Simulation summary

Crystal; Space group; Case; Method; Remark; Result
Mg3HgTe4; P-43m, no. 215; Li_Mg defect, under the most favorable growth conditions for the defect; r²SCAN+rVV10 with HSE06 band edges; -; "formation energy at the VBM for charge state +1 0.75 eV; formation energy at the VBM for charge state 0 1.06 eV; formation energy at the VBM for charge state -1 1.43 eV"
SrBe3O4; P-62c, no. 190; -; r2SCAN; signs depend on the cell's orientation; second-order NLO tensor element d11 0.79 pm/V
a-Se53Ge47; -; -; r²SCAN+rVV10; a learned potential made the glass; "mass density 4.691 g/cc; modulus of elasticity 27.506 GPa; mean coordination number 2.930; mean bond length 2.475 Å; formation energy -0.138 eV atom⁻¹"
ScCuGe; P-62m; -; r2SCAN; -; "elastic stiffness constant C11 198 GPa; elastic stiffness constant C12 56.9 GPa; elastic stiffness constant C13 77.7 GPa; elastic stiffness constant C33 208 GPa; elastic stiffness constant C44 90.5 GPa"
4H-SiC with an a-Ge0.7Si0.3O2 overlayer; -; -; r²SCAN with hybrid band edges; a learned potential made the glass; valence band offset of the semiconductor with respect to the insulator 3.811 eV
In5BrCl4; I4/m, no. 87; -; r²SCAN+rVV10; -; "d_NN(In–Cl) 2.82 Å; d_NN(In–Br) 3.11 Å"
Cu3VTe2S2; Cmm2; at 600 K; r2SCAN; -; "cubic-to-harmonic force ratio in percent at classical thermal displacements 28; percentage contribution of four-phonon processes to the scattering of heat-carrying phonons 21; percentage of lattice thermal conductivity from wave-like tunnelling 2"
In2B2Al3P7; R3m, no. 160; lattice fixed to that of In2B2Al3As7; HSE06; -; calculated VBM–CBM gap 0.72 eV